Compound  Space group  Method  Result
2H-tungsten diselenide  -  rev-vdW-DF2  conventional cell volume 123.7 Å³; number of formula units Z 2
KSb2  C2/m  DFT-r2SCAN  conventional cell volume (Z = 4) 466.8 Å³; volume per atom 38.90 Å³
Hf2NbTiSi4  Pm  DFT-PBEsol  conventional cell volume 126.1 Å³; number of formula units Z 1
InTe  C2/m  r2SCAN+rVV10  conventional cell volume 851.5 Å³; number of formula units Z 12
YSc2As3  I4/mmm  vdW-DF-cx  conventional cell volume (12 atoms) 258.3 Å³
Tc4PH3  R3m  DFT-r2SCAN  conventional cell volume (hexagonal axes, 24 atoms) 224.4 Å³; volume per atom 9.350 Å³
Cs2Li2BrCl3  P-4m2  revPBE+D3(BJ)  conventional cell volume 241.9 Å³; number of atoms in the cell 8; volume per atom 30.24 Å³
Au3TaSe4  P-43m  DFT-PBEsol  conventional cell volume 217.1 Å³; number of atoms in the cell 8
CrVO4-type InPO4  Cmcm  DFT-PBEsol  conventional cell volume 305.0 Å³; number of formula units Z 4; volume per atom 12.71 Å³
Ni2Sb  C2/m  revTPSS  conventional cell volume (Z = 12) 527.0 Å³
Ti2O3(CNO)2  P-1  r2SCAN+D4  conventional cell volume (Z = 1) 144.3 Å³; volume per atom 13.12 Å³
SrMg2P2O8  R3m  DFT-r2SCAN  conventional cell volume (hexagonal axes) 433.7 Å³; number of formula units Z 3
Mn3Ir  P63/mmc  DFT-PBEsol  conventional cell volume (8 atoms) 90.17 Å³
SrZnSn  P63/mmc  DFT-r2SCAN  conventional cell volume 169.3 Å³; number of formula units Z 2
MnTa15O41  C2  DFT-r2SCAN  conventional cell volume 1580 Å³; number of atoms in the cell 114; volume per atom 13.86 Å³
IrSi2  C2/m  DFT-r2SCAN  conventional cell volume 177.7 Å³; number of formula units Z 4